Simulation summary

Compound  Space group  Method  Result
MoVB$_{2}$  Amm2, orthorhombic  r²SCAN  E$_{hull}$ 0.0 meV atom⁻¹; atomization energy per atom 6.41 eV atom⁻¹; density of states at the Fermi energy 0.44 per eV per atom; bare electronic specific heat coefficient γ 4.16 mJ/(mol K²); ρ 7.25 g/cm^3
PdFeSb$_{4}$  P2/m, monoclinic  r²SCAN  E$_{hull}$ 35 meV atom⁻¹; atomization energy per atom 3.30 eV atom⁻¹; density of states at the Fermi energy 0.22 per eV per atom; bare electronic specific heat coefficient γ 3.06 mJ/(mol K²); ρ 8.15 g/cm^3; SOC-corrected formation energy -0.140 eV atom⁻¹